hübnerite (manganese tungstate) by r2SCAN+U → net magnetisation 0.00 μB per formula unit